We ran r2SCAN on CaRh6GeP3 (P-6m2, no. 187) and found that its unit cell volume is 158.7 Å³, its number of formula units Z is 1 and its volume per atom is 14.43 Å³.
When WRu (Pm-3m, no. 221) is calculated with PBEsol, the unit cell volume is 29.52 Å³ and the number of atoms in the cell is 2.
We ran PET-OMat-S (machine-learned potential) on BaCaMg4P4 (P2/m, no. 10) and found that its unit cell volume is 237.3 Å³ and its number of formula units Z is 1.
When La2AsSb (P4/mmm, no. 123) is calculated with r2SCAN+D3(BJ)-ATM, the unit cell volume is 129.0 Å³ and the number of formula units Z is 1.